r2SCAN predicts that the complex formed by H at an interstitial site and an O vacancy (H_i–V_O) in alpha-Al2O3 has an E(1−/3−) - E_VBM of 7.07 eV.
r2SCAN with HSE06 band edges predicts that a Zr self-interstitial (Zr_i) in BaO3Zr in I4/mcm, no. 140 (remark: further charges may be stable) has an E(4+/3+) - E_VBM of 3.55 eV.
HSE06 predicts that a N dopant on a Se site (N_Se) in SSeSi in C2/m, no. 12 (remark: further charges may be stable) has an E(0/1−) - E_VBM of 0.99 eV and an E_CBM - E(0/1−) of 2.15 eV.
HSE06 predicts that the complex formed by a Sc vacancy and a Zr dopant on a Sc site (V_Sc–Zr_Sc) in cubic O3Sc2 in Ia-3, no. 206 (remark: the host may rearrange around Zr_Sc–v_Sc(+1)) has an E(1+/2−) - E_VBM of 1.57 eV and an E_CBM - E(1+/2−) of 4.13 eV.
HSE06 predicts that a La dopant on a Sr site (La_Sr) in AgFSSr in P4/nmm, no. 129 (remark: further charges may be stable; The perfect crystal gains by a distortion that a defect or a carrier set off in another calculation, so it is probably unstable at 0 K, and these numbers are for the undistorted form) has an E(1+/0) - E_VBM of 2.30 eV and an E_CBM - E(1+/0) of 0.01 eV.
DD-RSH-CAM gives a P dopant on a S site (P_S) in MgS in R3m, no. 160 (on the 3a site, fractional coordinates 0, 0, 0.31) (remark: further charges may be stable) an E(0/1−) - E_VBM of 2.70 eV and an E_CBM - E(0/1−) of 2.90 eV.
HSE06 gives O vacancy in Na2HgO2 in I4/mmm (remark: further charges may be stable) an E(1+/0) - E_VBM of 1.19 eV and an E_CBM - E(1+/0) of 1.77 eV.
HSE06 gives a Cr dopant on an As site (Cr_As) in AsAuO4 in C2/c, no. 15 an E(1+/0) - E_VBM of 0.99 eV, an E_CBM - E(1+/0) of 2.73 eV and an E(0/1−) - E_VBM of 3.53 eV.
r2SCAN+rVV10 with HSE06 band edges predicts that a F dopant on a S site (F_S) in ordered CuGaTe1.5S0.5 in C2, no. 5 has an E(1+/1−) - E_VBM of 0.66 eV and an E_CBM - E(1+/1−) of 0.81 eV.
DD-RSH-CAM gives an In dopant on a Cd site (In_Cd) in CdCu2GeS3Te in Cm, no. 8 an E(1+/0) - E_VBM of 1.50 eV and an E_CBM - E(1+/0) of 0.01 eV.
HSE06 predicts that H at an interstitial site (H_i) in ordered CuIn0.5Al0.5Te2 in I-42m, no. 121 has an E(1+/1−) - E_VBM of 0.54 eV and an E_CBM - E(1+/1−) of 0.65 eV.
PBE0 gives the complex formed by a Sc dopant on a Hf site and a F dopant on an O site (Sc_Hf–F_O) in HfO2 in Pca2_1, no. 29 an E(1+/0) - E_VBM of 0.87 eV and an E(0/2−) - E_VBM of 6.04 eV.
HSE06 gives a N dopant on a S site (N_S) in Ag3RbS2 in C2/m, no. 12 (4i site at (0.48, 0, 0.77)) an E(1+/0) - E_VBM of 0.12 eV, an E_CBM - E(1+/0) of 1.03 eV, an E(0/1−) - E_VBM of 1.01 eV and an E_CBM - E(0/1−) of 0.14 eV.
HSE06 gives a N dopant on an O site (N_O) in DyO2Rb in R-3m, no. 166 (remark: 4f levels left out) an E(3+/2+) - E_VBM of 0.11 eV, an E_CBM - E(3+/2+) of 4.97 eV, an E(2+/1+) - E_VBM of 0.98 eV, an E_CBM - E(2+/1+) of 4.09 eV, an E(1+/0) - E_VBM of 1.39 eV and an E_CBM - E(1+/0) of 3.69 eV.
HSE06 predicts that a Zr dopant on an Y site (Zr_Y) in orthorhombic LaO3Y has an E(1+/0) - E_VBM of 5.38 eV, an E_CBM - E(1+/0) of 0.95 eV, an E(0/2−) - E_VBM of 5.47 eV, an E_CBM - E(0/2−) of 0.86 eV, an E(2−/3−) - E_VBM of 5.59 eV and an E_CBM - E(2−/3−) of 0.74 eV.
r2SCAN predicts that B on Si's site next to Se on Si's site in diamond cubic Si in Fd-3m has an E(1+/0) - E_VBM of 0.54 eV.
DD-RSH-CAM predicts that H at an interstitial site (H_i) in Se2SrTe in Pm, no. 6 has an E(1+/0) - E_VBM of 0.97 eV and an E_CBM - E(1+/0) of 0.00 eV.
r2SCAN with HSE06 band edges gives a S dopant on a F site (S_F) in F4Pd in Fdd2, no. 43 (Wyck. 16b, frac. coords. 0.11 0.09 0.78) (remark: further charges may be stable) an E(1+/0) - E_VBM of 2.05 eV and an E_CBM - E(1+/0) of 0.93 eV.
r2SCAN with HSE06 band edges gives an Er vacancy (V_Er) in Er3K4O8Sc in R-3m, no. 166 (remark: 4f levels left out) an E(2−/3−) - E_VBM of 2.09 eV and an E_CBM - E(2−/3−) of 3.41 eV.
r2SCAN+rVV10 with HSE06 band edges gives an In dopant on a Cd site (In_Cd) in spinel CdSc2Se4 an E(1+/0) - E_VBM of 1.34 eV and an E_CBM - E(1+/0) of 0.01 eV.
r2SCAN with HSE06 band edges gives O on As's site in chalcopyrite MgSiAs2 in I-42d an E(1+/0) - E_VBM of 0.38 eV, an E_CBM - E(1+/0) of 1.43 eV, an E(0/1−) - E_VBM of 1.08 eV and an E_CBM - E(0/1−) of 0.72 eV.
DD-RSH-CAM gives antisite Ga on the S sublattice (Ga_S) in GaS6Y3 in Cmc2_1, no. 36 (on the 4a site, fractional coordinates 0, 0.46, 0.77) (remark: further charges may be stable) an E(0/1−) - E_VBM of 2.58 eV, an E_CBM - E(0/1−) of 0.96 eV, an E(1−/2−) - E_VBM of 3.05 eV, an E_CBM - E(1−/2−) of 0.49 eV, an E(2−/3−) - E_VBM of 3.45 eV and an E_CBM - E(2−/3−) of 0.09 eV.
r2SCAN gives a Si dopant on a Ti site (Si_Ti) in amorphous SrTiO3 (averaged over sites) (remark: the same calculation in HSE06 failed its lab check; a learned potential made the glass) an E(1+/0) - E_VBM of 0.22 eV, an E(0/1−) - E_VBM of 3.37 eV and an E(1−/2−) - E_VBM of 3.57 eV.
HSE06 predicts that a Zr dopant on an Y site (Zr_Y) in CuSe2Y in P2/m, no. 10 (Wyckoff 1f, x = 0, y = 0.5, z = 0.5) has an E(1+/0) - E_VBM of 1.33 eV and an E_CBM - E(1+/0) of 0.28 eV.
HSE06 gives an Er vacancy (V_Er) in ErNaS2 in R-3m, no. 166 (remark: further charges may be stable; 4f levels left out) an E(3+/1+) - E_VBM of 0.43 eV, an E_CBM - E(3+/1+) of 2.82 eV, an E(1+/1−) - E_VBM of 1.20 eV, an E_CBM - E(1+/1−) of 2.06 eV, an E(1−/3−) - E_VBM of 1.40 eV and an E_CBM - E(1−/3−) of 1.85 eV.
HSE06 predicts that a Cr dopant on an In site (Cr_In) in In2O6Te in P321, no. 150 (Wyckoff 3f, x = 0.71, y = 0, z = 0.5) (remark: further charges may be stable) has an E(2+/1+) - E_VBM of 0.42 eV, an E_CBM - E(2+/1+) of 2.66 eV, an E(1+/0) - E_VBM of 1.27 eV and an E_CBM - E(1+/0) of 1.82 eV.
HSE06 gives Cl on O's site in O1-NiO2 in P-3m1 an E(1+/0) - E_VBM of 1.16 eV, an E_CBM - E(1+/0) of 1.32 eV, an E(0/1−) - E_VBM of 2.07 eV and an E_CBM - E(0/1−) of 0.42 eV.
HSE06 gives a Cu self-interstitial (Cu_i) in CuTe2Y in P3m1, no. 156 an E(1+/0) - E_VBM of 1.10 eV and an E_CBM - E(1+/0) of 0.03 eV.
HSE06 predicts that the complex formed by an O vacancy and a Mg dopant on a Zn site (V_O–Mg_Zn) in GaInO4Zn in P2/m, no. 10 (modeled as an ordered alloy) has an E(2+/0) - E_VBM of 2.55 eV and an E_CBM - E(2+/0) of 0.44 eV.
HSE06 predicts that an O vacancy (V_O) in Ca2Ge7O16 in P-4b2, no. 117 (8i site at (0.0, 0.38, 0.25)) (remark: further charges may be stable) has an E(2+/0) - E_VBM of 2.91 eV and an E_CBM - E(2+/0) of 2.19 eV.
HSE06 gives a C dopant on an As site (C_As) in As4Mg in P4_12_12, no. 92 (Wyck. 8b, frac. coords. 0.07 0.68 0.8) an E(1+/0) - E_VBM of 0.37 eV, an E_CBM - E(1+/0) of 1.10 eV, an E(0/1−) - E_VBM of 0.48 eV and an E_CBM - E(0/1−) of 0.99 eV.
r2SCAN predicts that Nb on Mo's site next to a vacancy of S in 2H-MoS2 in P63/mmc has an E(1−/2−) - E_VBM of 1.13 eV.